Calculated properties

SrCd₄Se₂S₃ in Immm, No. 71 was studied in PET-OMAD-S (machine-learned potential), where its unit-cell volume (Z = 2) equals 441.4 Å³ and its volume per atom equals 22.07 Å³.
CaV₄O₁₀ in Pmm2, No. 25 was studied in r2SCAN meta-GGA, where its unit-cell volume (Z = 1) equals 192.3 Å³.
LaAu₂InO₄ in P-1, No. 2 was studied in r2SCAN meta-GGA, where its unit-cell volume equals 1003 Å³, its number of formula units Z equals 8 and its volume per atom equals 15.67 Å³.
Within vdW-DF2, Pr2Te4O11 in C2/c is found to have a unit-cell volume (68 atoms) of 1155 Å³ and a volume per atom of 16.98 Å³.